Calculated properties

- TiNb3O6 (R-3): DFT (r2SCAN) average potential for lithium uptake down to 0.05 V 0.69 V, specific capacity for lithium down to 0.05 V 719 mAh/g, relative volume change upon reaction with lithium down to 0.05 V 58 %